Calculated properties

Q: What does r2SCAN + spin-orbit coupling give for CB electrons in D03 AlCu3 (remark: The undoped crystal's own electrons and holes change the coefficient by 10 μV/K or more up to 10²¹ per cm³ at 300 K, up to 10²¹ at 600 K and up to 10²¹ at 900 K, and the second set's often at heavier doping and lower temperature too. Those values hang on the overlap, and on giving electrons and holes the same relaxation time. r2SCAN can close a real gap)?
A: The Seebeck coefficient S at T = 300 K and doping concentration 1e+18 cm⁻³ is 0 uV/K, the Seebeck coefficient S at T = 300 K and doping concentration 1e+19 cm⁻³ is 0 uV/K, the Seebeck coefficient S at T = 300 K and doping concentration 1e+20 cm⁻³ is 0 uV/K and the Seebeck coefficient S at T = 300 K and doping concentration 1e+21 cm⁻³ is 0 uV/K.

Q: What does r2SCAN give for FeS2Cl5 (space group P1) (remark: not an altermagnet)?
A: The maximum spin polarization of the current over all directions is 0.00 %, the maximum altermagnetic spin splitting is 0.00 eV and the average altermagnetic spin splitting is 0.000 eV.